r2SCAN on a learned potential's paths run on tetragonal La2NiGa10 [No. 139], vacancy-mediated Ga self-diffusion, path: the easiest finished: migration barrier = 0.24 eV
DFT-HSE06 run on 4H-SiC, Cl_{i} migration, -1 charge state (remark: this method missed its lab check) finished: ΔE_m for migration in the (0 0 1) plane = 1.27 eV
RPA+ on r2SCAN's orbitals run on ordered zinc-blende SiGe, Zn_{i} migration, +2 charge state finished: energy barrier for migration in three dimensions = 0.35 eV
DFT-HSE06 run on ordered crystalline InGaZnO4 [No. 10], Ta_{i} migration, +5 charge state (remark: The r2SCAN search in the smaller supercell gave a path whose top lies 0.4 eV above this path's highest saddle in that same cell; In r2SCAN a form with the displaced host atom further from the guest, or the host further rearranged, lies up to 1.2 eV below the lowest compact form) finished: migration energy barrier along the [0 1 0] direction = 1.66 eV
DFT-HSE06 run on BAs [F-43m], Cu migration by the interstitial mechanism, zinc-blende, charge +1 finished: 3D migration energy barrier E_m = 1.20 eV
DFT-r2SCAN run on wurtzite BeO [No. 186], Hf_{i} migration, +4 charge state finished: ΔE_m for migration in the (0 0 1) plane = 2.05 eV, activation barrier for 3D migration (upper bound) = 2.12 eV
DFT-r2SCAN run on ZnSe, Pt_{i} migration, neutral finished: 3D migration energy barrier E_m = 0.66 eV
RPA+ on HSE06's orbitals run on β-Ga2O3, vacancy-mediated O self-diffusion, +2 charge state (remark: not checked against measurements) finished: migration barrier for the shortest hop (2.61 Å) = 1.66 eV
RPA+ on r2SCAN's orbitals run on monoclinic ZrO2, Ni_{i} migration, +2 charge state (remark: At the highest saddle the closed shell isn't the lowest electronic state; If the spin changes on the way, to 2 unpaired electrons, the barrier in r2SCAN could be as low as 3.06 eV; If the spin changes on the way, to 2 unpaired electrons, the barrier in HSE06 could be as low as 2.79 eV; this method missed its lab check) finished: ΔE_m for migration in the (1 0 0) plane = 3.66 eV
r2SCAN+rVV10 on a learned potential's paths run on Zn2(TeO3)Br2 [Pccn], Zn migration by the interstitial mechanism, charge: 2, path: the easiest finished: migration barrier = 0.72 eV
DFT-HSE06 run on rutile TiO2, Cl_{i} migration, +1 charge state (remark: r2SCAN's value in the smaller cell, where this and the later corrections are taken, differs from the larger cell's by 0.20 eV; this method missed its lab check) finished: diffusion barrier along [0 0 1] = 0.90 eV
RPA+ on HSE06's orbitals run on AlN, diffusion of the C_{N}-v_{N} complex, neutral (remark: this method missed its lab check) finished: ΔE_m for migration in the (0 0 1) plane = 5.09 eV